Computed values

CaMgAgAuGa (C222$_{1}$) | r²SCAN | unit cell volume 427.0 Å³ | number of atoms in the cell 20
HfCoNiSi$_{2}$ (C2/m) | LDA | unit cell volume (20 atoms) 256.7 Å³ | volume per atom 12.83 Å³
Ag3O (P-31m) | r²SCAN | unit cell volume (8 atoms) 122.0 Å³
alpha-sodium iridate | SevenNet-0 (machine-learned potential) | unit cell volume (24 atoms) 283.0 Å³
CdI2-type MgI2 (P-3m1) | B3LYP (remark: it relaxed far from the starting structure) | unit cell volume 177.4 Å³ | number of atoms in the cell 3 | volume per atom 59.14 Å³
PdIrSi$_{2}$ (P2$_{1}$/m) | LDA | unit cell volume 113.4 Å³ | number of atoms in the cell 8
Ga$_{2}$As$_{2}$Te$_{5}$ (P$\bar{3}$m1) | r²SCAN+rVV10 | unit cell volume 263.8 Å³ | number of formula units Z 1 | volume per atom 29.31 Å³
CoAg (R-3m) | PBE | unit cell volume (hexagonal axes) 87.42 Å³ | number of formula units Z 3
Al2YLuO6 (P4/mmm) | r²SCAN | unit cell volume 98.70 Å³ | number of formula units Z 1
HfVO$_{4}$ (P2$_{1}$) | CHGNet 0.3.0 (machine-learned potential) (remark: doubtful: it relaxed to a cell whose proportions differ from the given one's by over 8%) | unit cell volume (12 atoms) 136.9 Å³
ZrTa2Hf3 (P4/mmm) | HSE06 | unit cell volume 126.9 Å³ | number of formula units Z 1
Mn$_{7}$PdN$_{2}$ (P4/mmm) | MACE-MPA-0 (machine-learned potential) (remark: not the ground state) | unit cell volume (Z = 1) 110.0 Å³
InAl$_{3}$O$_{6}$ (Cm) | r²SCAN | unit cell volume 210.8 Å³ | number of formula units Z 2 | volume per atom 10.54 Å³
TaAg$_{5}$ (C2/m) | HSE06 | unit cell volume (12 atoms) 209.5 Å³
InB$_{6}$N$_{4}$Sb$_{3}$ (Imm2) | PBEsol | unit cell volume 329.5 Å³ | number of formula units Z 2
Na$_{2}$LiSbO$_{4}$ (P$\bar{6}$m2) | SevenNet-l3i5 (machine-learned potential) | unit cell volume 106.4 Å³ | number of formula units Z 1